[phonons alone in PBEsol, at 300 K] BaIr₂B₂ (space group I4/mmm): mean free path of electrons at 300 K = 11.4 nm